First-principles data

1. Mg4GeSe5 (space group I4/m): LDA unit cell volume 401.1 Å³, number of formula units Z 2, volume per atom 20.06 Å³